Sr2IrPt3Si4 (space group P-4m2, no. 115) by r²SCAN → mean Bader basin volume (Sr) 16.4 Å³, mean Bader basin volume (Ir) 22.7 Å³, mean Bader basin volume (Pt) 24.3 Å³, mean Bader basin volume (Si) 12.8 Å³
HfTi2Mo (space group Immm) by r²SCAN → mean Bader basin volume (Hf) 18.4 Å³, mean Bader basin volume (Ti) 13.9 Å³, mean Bader basin volume (Mo) 25.6 Å³
C15H13ClN4O2 (space group P-1, no. 2) by r2SCAN+rVV10 → mean Bader basin volume (C) 9.4 Å³, mean Bader basin volume (H) 5.2 Å³, mean Bader basin volume (O) 15.7 Å³, mean Bader basin volume (N) 18.3 Å³, mean Bader basin volume (Cl) 30.9 Å³
Co2Ni6Cu3 (space group R-3m, no. 166) by r²SCAN → mean Bader basin volume (Co) 10.4 Å³, mean Bader basin volume (Ni) 10.9 Å³, mean Bader basin volume (Cu) 10.7 Å³
Ca2Zn16Al (space group R3m, no. 160) by r²SCAN → mean Bader basin volume (Ca) 13.9 Å³, mean Bader basin volume (Zn) 16.2 Å³, mean Bader basin volume (Al) 14.5 Å³
Fe2SbI8 (space group Cm, no. 8) by r2SCAN+U+rVV10 → mean Bader basin volume (Fe) 15.0 Å³, mean Bader basin volume (Sb) 23.4 Å³, mean Bader basin volume (I) 48.0 Å³
Nb3AsSe3 (space group P6_3/m, no. 176) by r²SCAN → mean Bader basin volume (Nb) 14.3 Å³, mean Bader basin volume (As) 21.3 Å³, mean Bader basin volume (Se) 27.1 Å³
C16H22Ce2O14P4 (space group P-1, no. 2) by r2SCAN+rVV10 → mean Bader basin volume (Ce) 17.8 Å³, mean Bader basin volume (H) 5.1 Å³, mean Bader basin volume (C) 10.5 Å³, mean Bader basin volume (P) 3.5 Å³, mean Bader basin volume (O) 17.3 Å³
C11H20N2O4 (space group P-1, no. 2) by r2SCAN+rVV10 → mean Bader basin volume (C) 6.8 Å³, mean Bader basin volume (H) 5.8 Å³, mean Bader basin volume (O) 14.3 Å³, mean Bader basin volume (N) 10.0 Å³
Y6Sn5 (space group Ibam) by r²SCAN → mean Bader basin volume (Y) 18.0 Å³, mean Bader basin volume (Sn) 40.3 Å³
Nb6WSn (space group Pm-3, no. 200) by r²SCAN → mean Bader basin volume (Nb) 16.7 Å³, mean Bader basin volume (W) 22.2 Å³, mean Bader basin volume (Sn) 22.6 Å³
Ga2SbSe4 (space group P4/nnc, no. 126) by r2SCAN+rVV10 → mean Bader basin volume (Ga) 13.7 Å³, mean Bader basin volume (Sb) 28.0 Å³, mean Bader basin volume (Se) 31.7 Å³
LaAgBi2 (space group P4/nmm, no. 129) by r2SCAN+rVV10 → mean Bader basin volume (La) 23.8 Å³, mean Bader basin volume (Ag) 21.5 Å³, mean Bader basin volume (Bi) 33.5 Å³
Ba2La4Sb3N2 (space group I4/mmm) by r2SCAN+rVV10 → mean Bader basin volume (Ba) 30.5 Å³, mean Bader basin volume (La) 23.2 Å³, mean Bader basin volume (Sb) 49.8 Å³, mean Bader basin volume (N) 18.9 Å³
Zr2Ti2GeSi (space group P4mm, no. 99) by r²SCAN → mean Bader basin volume (Zr) 16.2 Å³, mean Bader basin volume (Ti) 12.8 Å³, mean Bader basin volume (Ge) 25.0 Å³, mean Bader basin volume (Si) 24.8 Å³
KV2Br6 (space group C2/m, no. 12) by r2SCAN+U+rVV10 → mean Bader basin volume (K) 22.0 Å³, mean Bader basin volume (V) 11.1 Å³, mean Bader basin volume (Br) 37.5 Å³
C5H3BrO2 (space group P21/c) by r2SCAN+rVV10 → mean Bader basin volume (C) 9.4 Å³, mean Bader basin volume (H) 5.7 Å³, mean Bader basin volume (O) 16.1 Å³, mean Bader basin volume (Br) 33.0 Å³
Te7O6F30 (space group P-1) by r2SCAN+rVV10 → mean Bader basin volume (Te) 7.7 Å³, mean Bader basin volume (O) 13.2 Å³, mean Bader basin volume (F) 14.3 Å³
Ca8Cu2Au (space group Cm, no. 8) by r²SCAN → mean Bader basin volume (Ca) 22.7 Å³, mean Bader basin volume (Cu) 57.0 Å³, mean Bader basin volume (Au) 60.2 Å³
La2Pd4AlGe3 (space group P-4m2, no. 115) by r²SCAN → mean Bader basin volume (La) 21.6 Å³, mean Bader basin volume (Pd) 21.8 Å³, mean Bader basin volume (Al) 9.6 Å³, mean Bader basin volume (Ge) 18.0 Å³
La3CBr5 (space group C2/c, no. 15) by r2SCAN+rVV10 → mean Bader basin volume (La) 22.3 Å³, mean Bader basin volume (C) 19.0 Å³, mean Bader basin volume (Br) 36.4 Å³
Na2Ag2MnCl6 (space group C2/m) by r2SCAN+U+rVV10 → mean Bader basin volume (Na) 8.8 Å³, mean Bader basin volume (Ag) 19.4 Å³, mean Bader basin volume (Mn) 11.4 Å³, mean Bader basin volume (Cl) 29.0 Å³
TiIr (space group Cmcm, no. 63) by r²SCAN → mean Bader basin volume (Ti) 9.0 Å³, mean Bader basin volume (Ir) 20.8 Å³
Cu2PdSnSe4 (space group I-42m) by r²SCAN → mean Bader basin volume (Cu) 14.9 Å³, mean Bader basin volume (Pd) 21.9 Å³, mean Bader basin volume (Sn) 22.6 Å³, mean Bader basin volume (Se) 27.5 Å³